Simulation summary

Formula, Symmetry, System, Method, Remark, Surface formation energy [J m⁻²]
thallous nitrate-III(0 1 0) surface, -, "terminated by a half-occupied layer of Tl, with O, N2O4, O, 2 Tl and O beneath", r2SCAN, -, 0.17
Zr3N(11-21) surface, "P6322, no. 182", -, r2SCAN, -, 1.91
BaY2Te4(1 0 0) surface, "Pnma, no. 62", -, r²SCAN+rVV10, -, 0.54
Ba6O5F(1 0 -1) surface, "C2/m, no. 12", "Ba-terminated, with Ba5O5F beneath", r2SCAN, -, 0.35
SrMgZnGe2, I-4m2, "(001) surface, ending in half a plane of Sr over Ge", r2SCAN, -, 0.78
IrGeP(1 0 0) surface, "Pmn21, no. 31", 10.1 Å film, PBEsol, -, 1.82
SrCrMn2F8, Cmmm, "(010) surface, 11.1 Å film", r2SCAN, not the ground state, 0.36
Sr2CuSi3, Fmmm, (111) surface, r2SCAN, -, 0.91
Ca2AlF8(1 0 0) surface, "C2/m, no. 12", 8.8 Å film, r²SCAN+D3(BJ)-ATM, -, 0.75
α-sodamide(0 0 1) surface, -, "Na-terminated, with 2 H beneath", r2SCAN, -, 0.23
ZrTiC2, R-3m, "(11-20) surface, 4.8 Å film", r²SCAN+rVV10, doubtful: it includes the strain energy of another functional's geometry, 3.84
Bi3OTe3, P63/m, (20-21) surface, r²SCAN+rVV10, -, 0.37